Calculated properties

1. monoclinic Ag1 Nb1 O4 (space group Pc, monoclinic): r2SCAN volume of the unit cell (Z = 2) 147.6 Å³
2. wolframite-type GaTaO4: r2SCAN volume of the unit cell 128.0 Å³, number of atoms in the cell 12
3. alpha-PtO2 (space group P-3m1): vdW-DF-C09 volume of the unit cell 33.27 Å³, number of formula units Z 1
4. triclinic Ge1 O8 Sn2 Ti1 (space group P-1, triclinic): MACE-MPA-0 (machine-learned potential) volume of the unit cell (Z = 1) 136.3 Å³